Computed values

Co2P3O10 (space group #2)
functional: r2SCAN+U
net magnetic moment: 0.00 μB/formula unit

AuF2 (space group Immm)
functional: r2SCAN
net magnetic moment: 0.00 μB/formula unit

HgZn3Se4 (space group I-42m)
functional: r2SCAN
net magnetic moment: 0.00 μB/formula unit

CrZn3P4 (space group P1)
functional: r2SCAN+rVV10
remark: the magnetic order is undecided
net magnetic moment: 0.83 μB/formula unit

mercury scandium gallium iodide HgScGaI6 (space group #149)
functional: r2SCAN+rVV10
net magnetic moment: 0.00 μB/formula unit

calcium iron nickel arsenide CaFeNiAs2 (space group #119)
functional: OFR2
remark: not the ground state
net magnetic moment: 2.09 μB/formula unit

gadolinium tin oxide GdSnO (space group #129)
functional: r2SCAN
remark: other calculations of this phase find no net moment
net magnetic moment: 7.00 μB/formula unit

Mo-Al compound Mo2Al (space group #139)
functional: r2SCAN
net magnetic moment: 0.00 μB/formula unit